Li₂Ta₄O₁₁ (space group No. 167), hole-type charge carriers; r²SCAN+SOC; thermopower at room temperature for a doping level of 1e+18 cm⁻³: 594 uV/K; thermopower at room temperature for a doping level of 1e+19 cm⁻³: 398 uV/K; thermopower at room temperature for a doping level of 1e+20 cm⁻³: 221 uV/K; thermopower at room temperature for a doping level of 1e+21 cm⁻³: 102 uV/K
BaIn₂Ge₂ (space group No. 139); r2SCAN meta-GGA; Ba 5d partial density of states at the Fermi level per eV per Ba atom: 0.19; In 5s partial density of states at the Fermi level per eV per In atom: 0.036; In 5p partial density of states at the Fermi level per eV per In atom: 0.18; Ge 4s partial density of states at the Fermi level per eV per Ge atom: 0.055; Ge 4p partial density of states at the Fermi level per eV per Ge atom: 0.39
Pb₂Cr₃As₂O₂ (space group No. 119), -2% equibiaxial strain in (001); DFT-LDA; density of states within about 0.2 eV of the Fermi energy: 0.676 states/eV per atom; spin polarization around the Fermi energy: 35.09 %; largest single-site spin moment (m_max): 2.969 Bohr magnetons
EuGa (space group No. 12); r2SCAN meta-GGA; Eu 5d partial density of states at the Fermi level per eV per Eu atom: 0.38; Eu 4f partial density of states at the Fermi level per eV per Eu atom: 0.58; Ga 4s partial density of states at the Fermi level per eV per Ga atom: 0.021; Ga 4p partial density of states at the Fermi level per eV per Ga atom: 0.48
calcium monophosphide (space group No. 189), germanium atom occupying a phosphorus lattice site (GeP), 4h (1/3, 2/3, z) site with z = 0.2, growth conditions minimizing the defect formation energy; r²SCAN with HSE06 band edges; defect formation energy at mid-gap: 1.11 eV
scandium oxybromide (space group No. 59), 300 K; r²SCAN+rVV10; lattice thermal conductivity along the a axis: 8.8 W/m-K; lattice thermal conductivity along the b axis: 8.8 W/m-K; lattice part of the thermal conductivity along c: 0.62 W/m-K
ZnTeO₄(110) (space group No. 60); HSE06, as a correction to r²SCAN+rVV10; surface HSE06 ionization potential: 8.38 eV; EA (HSE06, most stable surface): 5.89 eV
PbTcF₆ (space group No. 12); r2SCAN meta-GGA; hole effective mass mh* at 4° from [100]: 11 m0; hole effective mass along b: 20 m0
CuPdRh₂O₆ (space group No. 65); r²SCAN+U; volume-normalized absorption cross section of a small nanosphere in water (400–700 nm): 9.5 μm²/μm³; volume-normalized absorption cross section of a small nanosphere in water (700–1350 nm): 8.1 μm²/μm³
ScMgZnAl (space group No. 216); r2SCAN meta-GGA; interband imaginary permittivity ε″ at 0.5 eV: 119; interband imaginary permittivity ε″ at 0.75 eV: 76; interband imaginary permittivity ε″ at 1 eV: 33; interband imaginary permittivity ε″ at 1.25 eV: 16; interband imaginary permittivity ε″ at 1.5 eV: 15; interband imaginary permittivity ε″ at 2 eV: 15
Ti₃Se₄ (space group No. 12); DFT (PBEsol); density of states within about 0.2 eV of the Fermi energy: 0.843 states/eV per atom; spin polarization around the Fermi energy: 7.80 %
Ni₃Fe₂V(PO₄)₆ (space group No. 146); r²SCAN+U; P 3p orbital occupancy per atom: 1.0; normalized first moment of the occupied P 3p projected density of states about EF: -5.62 eV; O 2p orbital occupancy per atom: 5.0; normalized first moment of the occupied O 2p projected density of states about EF: -3.57 eV
MgSe0.75Te0.25/GaSb on GaSb(110); HSE06+SOC; valence band lineup (MgSe₀.₇₅Te₀.₂₅ measured from GaSb): -2.029 eV; computed band gap Eg of MgSe₀.₇₅Te₀.₂₅: 2.865 eV; computed band gap Eg of GaSb: 0.593 eV
Cs₄SrSn₃Se₉ (space group No. 146); r²SCAN+rVV10; bulk elastic modulus: 20 GPa
lautite (CuAsS) (space group Pnma), at 600 K; r2SCAN meta-GGA; lattice thermal conductivity along the a axis: 3.5 W/m-K; lattice thermal conductivity along the b axis: 4.3 W/m-K; lattice part of the thermal conductivity along c: 3.6 W/m-K
ReFe₂Si (space group No. 225); r2SCAN meta-GGA; average volume per atom: 11.9 Å3/atom